Computed values

Formula & Space group & System & Theory & Remark & Dissociative adsorption barrier of gas-phase N₂ (RPBE) [eV] & RPBE energy of N₂ fragments coadsorbed on neighboring sites [eV] \\
\hline
Sc₄Sb₃Te & Cmmm & (010) surface plane & RPBE & on the Sc2SbTe side of (010), nearest to Sc & 2.19 & -0.38 \\